Simulation summary

compound  space group  theory  result
In3S4  Cmmm  vdW-DF-cx  unit cell volume (14 atoms) 321.6 Å³
CsInS2  R-3m  r²SCAN  unit cell volume (hexagonal axes, Z = 3) 324.5 Å³; volume per atom 27.04 Å³
Y2IrCo  P4/mmm  revTPSS  unit cell volume 76.50 Å³; number of atoms in the cell 4; volume per atom 19.12 Å³
TiNbN2  P-6m2  MACE-MPA-0 (machine-learned potential)  cell volume V (4 atoms) 40.64 Å³